Crystal & Symmetry & System & Method & Remark & Formation energy from the elements [eV per atom] \\
\hline
Sc$_{4}$Ga$_{2}$N & I4/mmm, no. 139 & - & vdW-DF2 & - & -0.87 \\
SrAu11Ge & C2/m & - & r2SCAN & - & -0.19 \\
Ca$_{2}$LaPt$_{3}$ & Cmmm, no. 65 & - & r2SCAN & - & -1.04 \\
Ag$_{2}$Cu$_{4}$O$_{4}$(SeO$_{3}$) & P-1, no. 2 & - & r2SCAN+rVV10 & - & -0.68 \\
Mo$_{0.5}$Ta$_{1.5}$B & I4/mcm, no. 140 & random substitutional alloy & r2SCAN & The cell didn't keep the structure that is given, since the atoms of one kind of site moved 0.24 Å together, so its values are those of a distorted form & -0.55 \\
Ni2Rh4GaAl & P4/mmm & - & r2SCAN & - & -0.49 \\
Mg$_{3}$Ni$_{3}$MnO$_{8}$ & R-3m, no. 166 & - & r2SCAN+U & - & -2.11 \\
TaV2Sn & P4/mmm & - & r2SCAN & - & -0.11 \\
In$_{3}$Te & R-3m, no. 166 & - & OFR2 & doubtful: it includes the strain energy of another functional's geometry & -0.15 \\
Ti$_{3}$Ag$_{2}$In$_{3}$ & Immm, no. 71 & - & r2SCAN & - & -0.15 \\
SrNiCuAu & Pc, no. 7 & 2 + 2 superlattice & vdW-DF & doubtful: it includes the strain energy of another functional's geometry & -0.24 \\
Zr$_{2}$TaMn$_{3}$ & P4/mmm, no. 123 & - & PBEsol & - & -0.13 \\